Computed values

GdAu4Sn (space group F-43m); DFT (r2SCAN); unit cell volume: 498.0 Å³; number of atoms in the cell: 24
Mg4HfN4 (space group P-43m); PET-OMAD-S (machine-learned potential); cell volume: 117.0 Å³; number of formula units Z: 1
BiCu2SbS4 (space group P3m1); r²SCAN+D4; cell volume (8 atoms): 166.4 Å³; volume per atom: 20.80 Å³
CoGa3 (space group P42/mnm); r²SCANh; cell volume: 241.6 Å³; number of formula units Z: 4
lead manganite (space group R-3); r²SCAN+U+rVV10; volume of the conventional unit cell (hexagonal axes): 441.6 Å³; number of formula units Z: 6
Hf5Ir4Pd (space group P4/mmm); DFT (r2SCAN); cell volume: 173.4 Å³; number of formula units Z: 1
WOBr3 (space group C2/m); r²SCAN+rVV10; unit-cell volume (20 atoms): 497.1 Å³; volume per atom: 24.85 Å³
trivanadium silicide (space group Pm-3m); DFT (LDA); unit cell volume (4 atoms): 50.02 Å³
Ti2TaSn (space group Cmcm); hybrid DFT (HSE06); volume of the unit cell: 284.1 Å³; number of atoms in the cell: 16; volume per atom: 17.76 Å³
Pb3SnO (space group Pm-3m); DFT-PBEsol; unit-cell volume: 124.9 Å³; number of atoms in the cell: 5
Sc2SnSe4 (space group C2/m); DFT-PBEsol; volume of the conventional unit cell (14 atoms): 359.2 Å³
Li3LaSbP (space group P2/m); DFT (r2SCAN); volume of the unit cell: 246.4 Å³; number of formula units Z: 2
Ni2CuIn (space group I-4m2); DFT (r2SCAN); cell volume V (8 atoms): 103.5 Å³
TaIrCu4 (space group F-43m); optB88-vdW; volume of the conventional unit cell: 308.2 Å³; number of atoms in the cell: 24
Sr2SbVO6 (space group Fm-3m); DFT-PBEsol; volume of the unit cell: 495.4 Å³; number of atoms in the cell: 40; volume per atom: 12.38 Å³
Y3Cu2Zn (space group P-3m1); DFT (r2SCAN); cell volume V: 256.4 Å³; number of formula units Z: 2